[r2SCAN+rVV10] MnCoB4 (Pmn2_1, no. 31): cell volume V = 85.92 Å³, number of formula units Z = 2
[r²SCAN] NdSF (P4/nmm): cell volume V = 106.6 Å³, number of formula units Z = 2
[r²SCAN] GdTeI (Pmmn, no. 59): cell volume V = 247.2 Å³, number of atoms in the cell = 6
[r²SCAN] InCdBi (Pnma, no. 62): cell volume V (12 atoms) = 333.5 Å³
[HSE] Sc4GaC2Sb (P-6m2, no. 187): cell volume V = 140.4 Å³, number of atoms in the cell = 8, volume per atom = 17.55 Å³
[r2SCAN+U] Mn2Al2O7 (C2/m, no. 12): cell volume V (Z = 2) = 220.9 Å³
[SevenNet-0 (machine-learned potential)] Hg2BeSTe2 (Imm2, no. 44) (remark: doubtful: it relaxed to a cell whose proportions differ from the given one's by over 8%): cell volume V (12 atoms) = 334.9 Å³
[r2SCAN+rVV10] C13H9F2NO (P-1, no. 2): cell volume V (Z = 2) = 475.3 Å³
[BEEF-vdW] VIr3 (Pm-3m): cell volume V = 56.74 Å³, number of formula units Z = 1
[r²SCAN] Ta2NbW8 (C2/m, no. 12): cell volume V (22 atoms) = 360.1 Å³
[HSE] chromium monoxide (P4_2/mmc, no. 131) (remark: not the ground state; doubtful): cell volume V = 49.18 Å³, number of atoms in the cell = 4, volume per atom = 12.29 Å³
[r2SCAN+SOC] BeZn2HgTe4 (P-42m): cell volume V = 227.9 Å³, number of formula units Z = 1
[LDA] KGaCuAs2 (P-4m2, no. 115): cell volume V (Z = 1) = 119.4 Å³
[MACE-MPA-0 (machine-learned potential)] CuGaSe2 (R-3m): cell volume V (hexagonal axes) = 281.0 Å³, number of formula units Z = 3
[r2SCAN+D3(BJ)-ATM] Y4SeO2 (R-3m, no. 166): cell volume V (hexagonal axes, Z = 3) = 407.4 Å³, volume per atom = 19.40 Å³
[GFN1-xTB (tight binding)] SiGeC2 (Cm): cell volume V (24 atoms) = 283.3 Å³, volume per atom = 11.80 Å³
[r²SCAN] KCuMoS4 (C2, no. 5): cell volume V = 351.8 Å³, number of atoms in the cell = 14
[MS-PBEl] V2Sn (I4/mmm, no. 139): cell volume V = 94.28 Å³, number of formula units Z = 2
[GGA-PBEsol] RuCu3Al5 (I-4m2): cell volume V (Z = 2) = 276.6 Å³
[r²SCAN] Eu2As2O7 (C2/m, no. 12): cell volume V = 351.6 Å³, number of formula units Z = 2, volume per atom = 15.98 Å³
[r²SCAN] Ta2Nb2CN3 (Cm, no. 8): cell volume V = 172.1 Å³, number of formula units Z = 2
[r2SCAN+rVV10] Hf2VSSe5 (P3m1, no. 156): cell volume V (Z = 1) = 209.2 Å³, volume per atom = 23.24 Å³
[PET-MAD-S 1.6 (machine-learned potential)] T2-MgAl2C2: cell volume V = 57.25 Å³, number of formula units Z = 1, volume per atom = 11.45 Å³
[optB88-vdW] AuAsF4 (Cmmm): cell volume V (12 atoms) = 201.0 Å³
[HSE] Ga2IrO6 (C2, no. 5): cell volume V = 550.8 Å³, number of formula units Z = 6
[PET-OMat-S (machine-learned potential)] Mo2CrN3 (R32, no. 155): cell volume V (hexagonal axes) = 341.4 Å³, number of formula units Z = 6
[r²SCAN] barium hexagallate (P6_3mc, no. 186): cell volume V = 672.0 Å³, number of formula units Z = 2
[r²SCAN] Ni12Ga3Sn (Im-3m, no. 229): cell volume V = 367.0 Å³, number of formula units Z = 2, volume per atom = 11.47 Å³
[OFR2] BaCu2As2 (P4/nmm, no. 129): cell volume V (10 atoms) = 193.7 Å³, volume per atom = 19.37 Å³
[PBE+D3(BJ)] NbSnS4 (C2/m, no. 12): cell volume V = 252.0 Å³, number of formula units Z = 2
[GGA-PBEsol] RuO2 (Fm-3m): cell volume V = 108.5 Å³, number of atoms in the cell = 12
[r²SCAN] BaCoO3 (R-3m): cell volume V (hexagonal axes, Z = 12) = 746.4 Å³